Calculated properties

We ran r2SCAN+rVV10 and r2SCAN on orthorhombic TaAg3Se2S2 (space group Cmm2) and found that its frequency of the strongest IR mode is 373 cm⁻¹, its integrated molar absorption coefficient of the strongest IR band is 161 km/mol, its summed IR intensity ΣI_IR is 376 km/mol and its ωLO,max is 391 cm⁻¹.